Calculated properties

crystal & symmetry & system & functional & remark & result \\
\hline
Al₄As₅B & R3m & - & DFT-PBEsol & - & harmonic average of the effective mass of holes over crystal directions 0.174 m_e \\
C₁₂H₁₂N₂Te₂ & P1̄ & at 1.5 GPa & r2SCAN+D3(BJ) & doubtful: the cell isn't fully relaxed & harmonic average of the effective mass of holes over crystal directions 1.006 m_e \\
Al₃As₅In₃P & P3m1 & - & DFT-r2SCAN & - & harmonic average of the effective mass of holes over crystal directions 0.230 m_e \\
Ba₂O₇PbZr₂ & I4/mmm & at 10 GPa & DFT-PBEsol & - & harmonic average of the effective mass of holes over crystal directions 0.991 m_e \\
BrLi₄N & R3̄m & - & DFT (LDA) & doubtful & harmonic average of the effective mass of holes over crystal directions 0.932 m_e \\
FH₄Na₅ & R3̄m & +0.5% biaxial strain in the (0001) plane & DFT-PBEsol & - & harmonic average of the effective mass of holes over crystal directions 2.136 m_e; elastic strain energy 0.064 meV atom⁻¹; average in-plane normal stress (+ tensile, − compressive) 0.324 GPa \\
Al₂B₃Ga₂N₇ & Imm2 & - & TASK & - & harmonic average of the effective mass of holes over crystal directions 0.839 m_e \\
Br₃CF₃Ge & C2/m & at 3 GPa & r2SCAN+D3(BJ) & doubtful & harmonic average of the effective mass of holes over crystal directions 1.551 m_e \\